Simulation summary

LuSbO4 (C2/m); r²SCAN; unit cell volume: 354.2 Å³; number of atoms in the cell: 24; volume per atom: 14.76 Å³
NdVO4 (I41/amd); HSEsol; unit cell volume: 338.9 Å³; number of atoms in the cell: 24